Crystal; Space group; System; Functional; Remark; Result; experiment
Zr3WN6; Cmc21; (130) surface, ending in N over Zr and N, from the bulk band edges; r2SCAN meta-GGA; -; surface electron affinity 3.17 eV; -
WMo4S4Se6; -; sheet; DFT (PBEsol); doubtful; electron affinity 3.99 eV; -
hexagonal lanthanum oxide (10-11); -; 5.9 Å thick layer; HISS+SOC; -; surface electron affinity 0.94 eV; La2O3 (P-3m1): surface electron affinity 1.9 eV
SnP4O11 (110); Cmce; O (out of PO2) termination above PO (out of PO2) and PO2, from the bulk band edges; HSE06 hybrid DFT; -; surface electron affinity 2.62 eV; -
ZrSnSSe3; Pm; 2D slab, 2-layer-thick film; MS0; doubtful; surface electron affinity 5.25 eV; -
Sr2MnTeO6; I4/m; (100) surface, 5.6 Å film; HISS; not the ground state; surface electron affinity 3.88 eV; -
antimony trisulfide; -; 2D slab, at the lattice parameters of Sb2Se3; r2SCAN meta-GGA; -; electron affinity 4.49 eV; -
Cu2CdSnSe2S2 (100); Fmm2; CdSnS2 termination above Cu2Se2, from the bulk band edges; r2SCAN meta-GGA; -; surface electron affinity 4.92 eV; -
BaPd2S4 (001); P21/m; a half-occupied layer of Ba2S2 termination above S, from the bulk band edges; HSE06 hybrid DFT; -; surface electron affinity 2.07 eV; -
Si2BAs; I-42d; (112) surface, ending in BAs over Si, from the bulk band edges; HSE06 hybrid DFT; -; surface electron affinity 4.66 eV; -
ZnMnSi2O6 (110); C2/c; O termination above Mn, from the bulk band edges; r²SCAN+U; -; surface electron affinity 3.48 eV; -
Sr3CaIrO6 (11-20); R-3c; 2 Sr termination above 2 O, from the bulk band edges; r2SCAN meta-GGA; -; surface electron affinity 2.26 eV; -
cesium fluorosulfate (010); P21/c; OF termination above Cs, from the bulk band edges; HSE06 hybrid DFT; -; surface electron affinity 0.86 eV; -
C2H2F3KO4S (101); P21/c; F (out of KHSF) termination above C (out of COF), a half-occupied layer of F, OF (out of COF), H, C, 2 O, O, KHSF, KHS (out of KHSF) and O, from the bulk band edges; HSE06 hybrid DFT; -; surface electron affinity 0.63 eV; -
MgZn2N2 (0001); P-3m1; Zn termination above N, from the bulk band edges; HSE06 hybrid DFT; -; surface electron affinity 2.49 eV; -
CaScCuSe3 (001); P21/m; 16.9 Å thick layer; r²SCAN+D3(BJ); -; surface electron affinity 4.40 eV; -
strontium tetraborate (010); Pmn21; 2 O termination above 2 B and SrO, from the bulk band edges; HSE06 hybrid DFT; -; surface electron affinity -1.36 eV; -
MgVO3 (010); Cmcm; O termination above MgV, from the bulk band edges; r2SCAN meta-GGA; -; surface electron affinity 3.70 eV; -
Al2BAs3; I-4m2; (100) surface, 7.5 Å film; N12-SX; -; surface electron affinity 4.30 eV; -
KAg3Te2 (110); C2/m; 13.0 Å thick layer; DFT (PBEsol); -; surface electron affinity 3.47 eV; -
BaLa2NiO5 (010); Immm; 2 O termination above BaLa2NiO, from the bulk band edges; r²SCAN+U; -; surface electron affinity 2.58 eV; -
Na3SbO3 (110); I-43m; Na termination above O and Sb, from the bulk band edges; HSE06 hybrid DFT; -; surface electron affinity 0.77 eV; -
weberite-type Ag2NiGaF7 (110); -; a half-occupied layer of F termination above F and F, from the bulk band edges; r²SCAN+U; -; surface electron affinity 4.89 eV; -
SrSbF5; Pbcm; (100) surface, ending in 2 F over Sb, from the bulk band edges; r2SCAN meta-GGA; -; surface electron affinity 2.08 eV; -
MgMnGa2O6; R3; (10-17) surface, ending in O over Ga (out of MgGa), O and GaO, from the bulk band edges; HSE06 hybrid DFT; -; surface electron affinity 4.67 eV; -
ordered Mg0.5Zn0.5S (110); Pmc21; MgZnS2 termination above MgZnS2, from the bulk band edges; r2SCAN meta-GGA; -; surface electron affinity 3.21 eV; -
MnOF2 (010); P21/c; 7.4 Å thick layer; DFT (PBEsol); -; surface electron affinity 5.71 eV; -
CaAl2Si2-type BaCd2As2 (10-12); -; As termination above Cd, from the bulk band edges; HSE06 hybrid DFT; -; surface electron affinity 3.37 eV; -
SrSiO3; P212121; (001) surface, ending in O over Sr, from the bulk band edges; r2SCAN meta-GGA; -; surface electron affinity 0.61 eV; -
cesium nickel chloride (11-20); P63/mmc; a half-occupied layer of CsNiCl termination above Cl, from the bulk band edges; r²SCAN+U+rVV10; -; surface electron affinity 2.75 eV; -
La3NS3; Pnma; (001) surface, ending in half a plane of S over S, from the bulk band edges; r2SCAN meta-GGA; -; surface electron affinity 3.91 eV; -
lutetium tantalate (101); I41/a; O termination above Lu, from the bulk band edges; r2SCAN meta-GGA; -; surface electron affinity 1.12 eV; -